Calculated properties

DFT (r2SCAN) predicts that the Ba13Bi11O36 (212) surface (space group P-1) (O-terminated, with Ba12O10 beneath) has an electron work function of 2.62 eV.

DFT (PBEsol) predicts that the La4Sc (101) surface (space group I4/mmm) (t_film = 3.6 Å) has an electron work function of 2.99 eV.

DFT (r2SCAN) predicts that the La2RuPd3Ge4 (001) surface (space group P-4m2) (La-terminated, with Ge beneath) has an electron work function of 2.12 eV.

DFT (r2SCAN) gives the YCu2 (101) surface (space group Imma) (terminated by 2 Cu, with Y beneath) an electron work function of 4.21 eV.

DFT (r2SCAN) predicts that the (110) surface of Ca4Fe9O17 (space group C2) (ending in 2 O over 2 Fe) has an electron work function of 4.74 eV.

DFT (r2SCAN) predicts that the Zr3Al (100) surface (space group Pm-3m) (terminated by 2 Zr, with ZrAl beneath) has an electron work function of 4.04 eV.

DFT (r2SCAN) gives the (10-11) surface of AlGeP (space group P3m1) (ending in Al over P) an electron work function of 5.10 eV.

DFT (PBEsol) predicts that the full-Heusler MnCo2Al (110) surface (t_film = 9.9 Å) has an electron work function of 4.81 eV.

DFT (r2SCAN) gives the ErZn12 (100) surface (space group I4/mmm) (terminated by half a plane of Zn, with ErZn4 beneath) an electron work function of 4.34 eV.

r²SCAN+rVV10 gives the (110) surface of CsCl-type RuSi (space group Pm-3m) an electron work function of 5.05 eV.

DFT (r2SCAN) predicts that the Nb2Mo (110) surface (space group I4/mmm) has an electron work function of 4.49 eV.

DFT (r2SCAN) gives the C15 ZrW2 (111) surface (terminated by half a plane of W, with Zr beneath) an electron work function of 3.00 eV.

DFT (r2SCAN) predicts that the AlB2-type ThNi2 (10-11) surface (non-spin-polarized) has an electron work function of 3.30 eV.

DFT (r2SCAN) predicts that the Li2PtAl (110) surface (space group F-43m) has an electron work function of 3.87 eV.

DFT (r2SCAN) gives the La2Al3Ge4 (101) surface (space group Cmce) (La-terminated, with Ge beneath) an electron work function of 3.72 eV.

AM05 gives the (100) surface of V3W2Mo3 (space group Immm) (6.1 Å film) an electron work function of 3.46 eV.

SOGGA predicts that the Ti2TaNi (110) surface (space group P4/mmm) (t_film = 4.2 Å) has an electron work function of 4.22 eV.

HSEsol predicts that the RuP3 (001) surface (space group P-1) (t_film = 18.1 Å) has an electron work function of 5.24 eV.

DFT (r2SCAN) gives the Ni3Pt4 (501) surface (space group Immm) an electron work function of 4.89 eV.

DFT (r2SCAN) gives the DyPd2Si2 (001) surface (space group I4/mmm) (terminated by half a plane of Si, with 2 Pd beneath) an electron work function of 4.74 eV.

r²SCAN+SOC gives the TaNb11 (001) surface (space group Immm) (t_film = 14.8 Å) an electron work function of 3.53 eV.

DFT (r2SCAN) predicts that the Nb6IrAl (111) surface (space group Pm-3) has an electron work function of 3.83 eV.

DFT (r2SCAN) predicts that the FeNiP6 (001) surface (space group C2/m) (terminated by 2 P, with Ni2P2 beneath) has an electron work function of 5.23 eV.

DFT (r2SCAN) gives the LiHfAl6 (111) surface (space group P4/mmm) an electron work function of 4.12 eV.